{"formula": "monoclinic AuBaSbSe₃", "sg": "P2₁/m", "case": "(010)-oriented surface, 6.1 Å thin film", "xc": "r2SCAN+SOC", "remark": "doubtful: it includes the strain energy of another functional's geometry", "surface energy [J/m²]": 0.40}
{"formula": "orthorhombic Al₂GaRuSc₃Ge₂", "sg": "Amm2", "xc": "r²SCAN", "unscreened plasma energy of free electrons [eV]": 2.04, "least unscreened plasma energy over polarisations [eV]": 1.78, "lowest plasmon [eV]": 16.24, "sunlight absorbed by an opaque piece [%]": 50, "daylight through a 10 nm film [%]": 23, "width of hyperbolic range [eV]": 0.00}
{"formula": "orthorhombic In₄NiCa", "sg": "Cmcm", "case": "(112)-oriented surface, terminated by In over Ni", "xc": "r²SCAN", "tensile surface stress averaged over directions [N/m]": 1.0}
{"formula": "orthorhombic IrBi₂YO₈", "sg": "Cmmm", "xc": "r²SCAN", "states at the Fermi level [per eV per atom]": 0.21}
{"formula": "triclinic Zr₂AgNaF₁₁", "sg": "P-1", "xc": "r²SCAN", "bulk over shear modulus": 1.77, "longitudinal sound speed [km/s]": 3.77, "transverse sound speed [km/s]": 2.14, "mean sound speed [km/s]": 2.38, "Debye temperature [K]": 287, "minimum lattice thermal conductivity [W/(m K)]": 0.74}
{"formula": "wurtzite BeO", "sg": "P6₃mc", "xc": "GGA-PBEsol", "mean lattice thermal conductivity at 300 K [W/(m K)]": 366.0, "lattice thermal conductivity across the c axis at 300 K [W/(m K)]": 366.8, "lattice thermal conductivity along the c axis at 300 K [W/(m K)]": 364.4, "mean lattice thermal conductivity at 300 K with a single isotope of each element [W/(m K)]": 373.8, "experiment": "thermal conductivity = 220 W/(m K), thermal conductivity = 370 W/(m K) (bromellite, in the basal plane), thermal conductivity = 2.5 W/(cm K), or 250 W/(m K) (approximate)"}
{"formula": "tetragonal CuMgSrGe₂", "sg": "I-4m2", "xc": "r²SCAN", "field gradient Vzz (Ge) [×10²¹ V/m²]": -7.98, "field gradient's asymmetry (Ge)": 0.74, "quadrupole coupling size (Ge) [MHz]": 37.8, "highest NQR line (Ge) [MHz]": 6.01}
{"formula": "alpha-quartz SiO₂", "sg": "P3₂21", "case": "(Hf_{Si} + N_{O}) complex", "xc": "PBE0", "remark": "the host may rearrange around Hf_Si–N_O(+4); Hf_Si–N_O(+4) may not be converged; Hf_Si–N_O(+3) may not be converged", "transition level above valence band (+4/+3) [eV]": 0.41}